First-principles data

PET-MAD-S 1.6 (machine-learned potential) predicts that AlAu₂F₅ (Immm) has a softest optical mode frequency at q = 0 (negative if unstable) of 34.58 cm^-1.